DFT results

a bilayer with germanium selenide on top of tungsten disulfide was studied in r2SCAN+rVV10, where its binding energy Eb equals 19.30 meV Å⁻², its interlayer distance d equals 3.302 Å and its interface dipole Δ equals -0.004 eV.